Compound	Symmetry	Functional	Mean atomic volume [Å³/atom]
monoclinic Tl2Sb2O(AsO4)2	P21/c	DFT (r2SCAN)	19